First-principles data

formula  space group  method  elastic stiffness C11 [GPa]  elastic stiffness C12 [GPa]  elastic stiffness C13 [GPa]  elastic stiffness C33 [GPa]  elastic stiffness C44 [GPa]
gadolinium magnesium aluminum sulfide (Gd3MgAlS7)  P6_3  r2SCAN  112  31.9  42.9  99.2  42.3
8H hexagonal barium manganese trioxide  -  r²SCAN+U  206  71.1  46.2  278  34.7